DFT results

- melt-quenched amorphous Co₀.₇₂Hf₀.₁₅Al₀.₀₇Cr₀.₀₆: r²SCAN (remark: a learned potential made the glass) harmonic c_V at 100 K 0.195 kJ/(kg K), harmonic c_V at 150 K 0.255 kJ/(kg K), harmonic c_V at 200 K 0.285 kJ/(kg K), harmonic c_V at 250 K 0.301 kJ/(kg K), harmonic c_V at room temperature 0.311 kJ/(kg K), harmonic c_V at 400 K 0.321 kJ/(kg K)
- MgAl₂ [#141]: r²SCAN median phonon energy weighted by contribution to the resistivity at 77 K 19 meV
- Y₂Te₃ [#166]: HSE06 calculated direct gap E_g^dir 2.28 eV, calculated band gap in the presence of spin-orbit coupling 1.27 eV, calculated smallest same-k valence-to-conduction gap with SOC 2.10 eV
- Pb5S4Se [C2/m]: PBEsol frequency of the lowest Γ-point optical mode (negative values denote imaginary frequencies) 41.59 1/cm
- Mo₈SiGe₃ [#89]: r²SCAN frequency of the lowest Γ-point optical mode (negative values denote imaginary frequencies) 102.2 1/cm
- Sc₂Pd₈As [#123]: r²SCAN ε′(633 nm) 11, imaginary relative permittivity (2nk) at 633 nm 31
- B2 ScRu [#221]: HSE06 density of electronic states g(E) within roughly 0.4 eV on either side of the Fermi level 0.525 states/eV per atom, maximum phonon frequency at Γ (simulation cell) 261.8 1/cm
- NaCa₂ReO₆ [#14]: r²SCAN minimum rhenium–oxygen bond distance d_min 1.87 Å, minimum sodium–oxygen bond distance d_min 2.28 Å, minimum calcium–oxygen bond distance d_min 2.30 Å
- Cs₃BP₂ [#15]: r2SCAN+rVV10 B/G 2.34, speed of longitudinal sound waves 2.76 km s⁻¹, transverse wave speed c_T 1.44 km s⁻¹, average sound speed v_avg 1.61 km s⁻¹, Debye temperature T_D 145 K, κ_min 0.29 W m-1 K-1
- LiNpF₆ [#12]: r2SCAN+U magnetic moment per atom 0.25 μB per atom
- FrTiCl₃ [#12]: r2SCAN+U+rVV10 VB1–VB2 splitting in the spin channel of the VBM 0.00 eV
- La₂Ni₇Al₃ [#10]: r²SCAN lanthanum 5d density of states at the Fermi energy per eV per lanthanum atom 0.67, lanthanum 4f density of states at the Fermi energy per eV per lanthanum atom 0.065, nickel 3d density of states at the Fermi energy per eV per nickel atom 0.57, aluminum 3p density of states at the Fermi energy per eV per aluminum atom 0.43
- FeAl [Pm-3m]: LDA magnetic moment per atom 0.32 μB per atom
- SrCdPF [#129]: r²SCAN ab-plane effective electron mass 0.24 mₑ, electron effective mass m_e* along the c direction 0.43 mₑ
- Zr₃Ni₇P₄ [#12]: r²SCAN average Bader volume of Zr 12.5 Å³, average Bader volume of Ni 11.4 Å³, average Bader volume of P 15.4 Å³
- Lu₂Ni₂Al [#71]: LDA theoretical density 9.95 g/cm³, energy above the convex hull of competing phases -5 meV atom⁻¹, total DOS at the Fermi energy 0.57 per eV per atom
- Fe₂Pd₃Cu [#123]: r²SCAN ε′(633 nm) -7.0, imaginary relative permittivity (2nk) at 633 nm 25
- NaLiCO3 [P1], (001) surface, ending in Li over Li and O, from the bulk band edges: r²SCAN VBM depth below vacuum 5.44 eV
- LaCo2Zn [R-3m]: r²SCAN La 5d electron count per atom (filled states) 2.4, centroid of the occupied La 5d PDOS (E_F = 0) -2.19 eV, La 4f electron count per atom (filled states) 0.2, centroid of the occupied La 4f PDOS (E_F = 0) -1.80 eV, Co 3d electron count per atom (filled states) 7.8, centroid of the occupied Co 3d PDOS (E_F = 0) -2.49 eV
- K₃NaAg₂SbBi [#1]: HSE06 atomic volume 33.7 Å3/atom
- ZnInGaTe₄ [#82]: r²SCAN (remark: doubtful) average high-frequency dielectric constant 8.876, isotropically averaged refractive index n(λ → ∞) 2.979
- Cu3MnGa2Se6 [Fdd2]: r²SCAN average partial charge on copper by Bader partitioning 0.46 e, average partial charge on manganese by Bader partitioning 1.11 e, average partial charge on gallium by Bader partitioning 1.06 e, average partial charge on selenium by Bader partitioning -0.77 e
- V₂Pt [#69]: LDA density of electronic states g(E) within roughly 0.2 eV on either side of the Fermi level 1.191 states/eV per atom, mean Fermi speed 2.860 10⁵ m/s
- NiAlSi [#216]: r²SCAN formation enthalpy -0.53 eV atom⁻¹
- CaPdGa2Al4 [P4/mmm]: r²SCAN calcium 3d density of states at the Fermi energy per eV per calcium atom 0.25, palladium 4d density of states at the Fermi energy per eV per palladium atom 0.067, gallium 4s density of states at the Fermi energy per eV per gallium atom 0.023, gallium 4p density of states at the Fermi energy per eV per gallium atom 0.27, aluminum 3p density of states at the Fermi energy per eV per aluminum atom 0.26
- Rb₃TlCe₂Se₆ [#12]: r2SCAN+rVV10 main component V_zz of the EFG tensor at Tl 4.89 ×10²¹ V/m², Tl quadrupolar asymmetry parameter η_Q 0.45
- Y₃Ga₁₂Al [#123]: r²SCAN maximum ρλ over the transport axes 19.4 ×10⁻¹⁶ Ω m²
- Tl₃I₂Cl [#15]: HSE06 calculated bandgap 2.71 eV
- K2RbBiF6 [R3]: PBEsol (remark: without LO-TO splitting) maximum zone-center phonon frequency (no LO-TO splitting) 417 1/cm
- ScSbSe3 [R3m]: PET-OMAD-S+D3(BJ) (machine-learned potential) formation enthalpy -0.95 eV atom⁻¹
- BaSrFeO4 [Cmcm]: HSE06 calculated single-spin-channel band gap 2.37 eV
- Ti(0001) on NaF(001) (rock salt structure): r2SCAN+rVV10 with HSE06 band edges n-type Schottky barrier 1.70 eV